Calculated properties

## type-II clathrate Ge, substitutional Sb impurity (SbGe), 32e position (0.22, 0.22, 0.22), grown under conditions most conducive to this defect
r2SCAN with HSE06 band edges results
remark: further charges may be stable
ΔE_f(q = +1) with the Fermi energy at the VBM: -0.64 eV
ΔE_f(q = 0) with the Fermi energy at the VBM: 0.76 eV

## TaBaF7 (space group #205), substitutional O impurity at the F site (OF), defect on 24d at 0.1, 0.13, 0.77, under the growth conditions where it forms most easily
r2SCAN with HSE06 band edges results
ΔE_f(q = +2) with the Fermi energy at the VBM: -0.97 eV
ΔE_f(q = +1) with the Fermi energy at the VBM: -0.21 eV
ΔE_f(q = 0) with the Fermi energy at the VBM: 1.76 eV
ΔE_f(q = -1) with the Fermi energy at the VBM: 5.63 eV

## Cd3SeS2 (space group Fdd2), F on Se's site, in the growth that favours it most
r2SCAN+rVV10 with HSE06 band edges results
remark: further charges may be stable
ΔE_f(q = +1) with the Fermi energy at the VBM: -0.41 eV
ΔE_f(q = -1) with the Fermi energy at the VBM: 3.30 eV

## In3CuP2Te2 (space group #115), vacancy on the In sublattice (VIn), Wyckoff position 1d (0, 0, 0.5), growth conditions most favorable for the defect
r2SCAN+rVV10 with HSE06 band edges results
remark: further charges may be stable
ΔE_f(q = -3) with the Fermi energy at the VBM: 4.10 eV

## AgSO3F (space group #4), substitutional N impurity at the O site (NO), 2a site, fractional coordinates 0.06, 0.27, 0.75, growth limit where the defect forms most readily
r2SCAN with HSE06 band edges results
remark: further charges may be stable
ΔE_f(q = 0) with the Fermi energy at the VBM: 2.91 eV
ΔE_f(q = -1) with the Fermi energy at the VBM: 5.18 eV

## TaNdNaKO5 (space group #129), substitutional Mn impurity at the Ta site (MnTa), at the chemical potential limit most favorable to the defect
r2SCAN with HSE06 band edges results
remark: further charges may be stable
ΔE_f(q = -1) with the Fermi energy at the VBM: 2.53 eV
ΔE_f(q = -2) with the Fermi energy at the VBM: 6.35 eV

## Ba2TiS4 (space group P21/m), Al on Ti's site, in the growth that favours it most
r2SCAN+rVV10 with HSE06 band edges results
ΔE_f(q = +1) with the Fermi energy at the VBM: 0.08 eV
ΔE_f(q = 0) with the Fermi energy at the VBM: 0.62 eV
ΔE_f(q = -1) with the Fermi energy at the VBM: 1.77 eV

## ZnCdSe2 (space group #122), Cd-on-Zn antisite defect (CdZn), at the chemical potential limit most favorable to the defect
r2SCAN+rVV10 with HSE06 band edges results
ΔE_f(q = 0) with the Fermi energy at the VBM: 0.10 eV